r2SCAN meta-GGA predicts that BaBeTiO₄ (barium beryllium titanium oxide) (P3̄, no. 147) has a ΔHf of -3.21 eV/atom.